When BaNiAuSn2 [P4/nmm, tetragonal] is calculated with r²SCAN, the unscreened plasma energy of free electrons is 4.72 eV, the least unscreened plasma energy over polarisations is 4.30 eV, the lowest plasmon is 11.14 eV, the plasmonic quality −ε1/ε2 at 633 nm is 0.52, the sunlight absorbed by an opaque piece is 40 % and the daylight through a 10 nm film is 39 %.
When NiIBr4 [C2/c, monoclinic] is calculated with r2SCAN+U+rVV10, the sizes of spin moments (with spin-orbit coupling, Ni) is 1.53 μB, the sizes of spin moments (with spin-orbit coupling, I) is 0.19 μB and the net spin moment (with spin-orbit coupling) is 1.15 μB per formula unit.
We ran MACE-MPA-0 (machine-learned potential) on Ba4SbP [P4/mmm, tetragonal] and found that its volume is 42.1 Å³ per atom.
We ran r²SCAN on cadmium at the niobium position in rhombohedral perovskite KNbO3 (1 of 7 replaced) and found that its substitution energy is 11.68 eV.
When La2Rh2Au3 [C2/m] is calculated with r²SCAN, the states at the Fermi level is 0.43 per eV per atom.
We ran r²SCAN on the (11-20) surface of EuCo2Al9 [P6/mmm] (ending in 2 Al over 2 Al and EuCo2Al3) and found that its work function is 4.22 eV.
When the (151) surface of YHg2Te [Cmcm] is calculated with r2SCAN+rVV10, the surface energy is 0.73 J/m².
We ran r²SCAN on AlPS4 [I-4] and found that its electronic permittivity is 4.74, its ionic permittivity is 2.26, its refractive index is 2.18, its birefringence is 0.031, its reflectance below the gap is 0.137 and its electronic polarisability is 18.1 Å³ per formula unit.
When rock-salt ZrC [Fm-3m] is calculated with r²SCAN, the formation energy is -1.00 eV per atom. Measurements on it find a formation enthalpy of -45 kcal/mol, or -0.976 eV/atom (NaCl type).
We ran PBEsol on iron at the gallium position (site 4 of 4) in InGa4Al3As8 [Pm, monoclinic] (1 of 16 replaced) and found that its substitution energy is 2.03 eV.
When NaAgZrSe3 [P21/m, monoclinic] is calculated with r²SCAN, the energy above hull is 16 meV/atom, the cohesive energy is 4.06 eV/atom and the density is 5.34 g/cm³.
We ran r²SCAN on Y4RhCu3 [Pmm2, orthorhombic] and found that its elastic constant (C11) is 95.7 GPa, its elastic constant (C12) is 64.2 GPa, its elastic constant (C13) is 60.6 GPa, its elastic constant (C22) is 109 GPa, its elastic constant (C23) is 70.7 GPa and its elastic constant (C33) is 104 GPa.
When AgZn2InSe4 [P3m1, trigonal] is calculated with r2SCAN+rVV10, the density is 6.16 g/cm³ and the cohesive energy is 3.11 eV/atom.
When a self-localized hole in Ge(SeO3)2 [Pa-3, cubic] is calculated with r²SCAN, the trapping energy is 0.43 eV, the level above valence band is 1.25 eV, the distortion energy is 0.79 eV and the hopping barrier is 0.14 eV.
When the cubic ZrO2(111)/Sb2TeSe2(0001) interface is calculated with r2SCAN+rVV10 with HSE06 band edges, the valence offset (film less substrate) is -2.93 eV and the conduction offset (film less substrate) is 1.56 eV.
We ran r2SCAN+rVV10 on C6H3Li2N3O7 [P21, monoclinic] and found that its energy above hull is 351 meV/atom, its cohesive energy is 5.07 eV/atom and its density is 1.89 g/cm³.